* LiCu2SbS4 (space group I-42m): DFT (r2SCAN) single-axis rms displacement u_rms (Li, 0 K) 0.093 angstrom, single-axis rms displacement u_rms (Cu, 0 K) 0.055 angstrom, single-axis rms displacement u_rms (Sb, 0 K) 0.038 angstrom, single-axis rms displacement u_rms (S, 0 K) 0.054 angstrom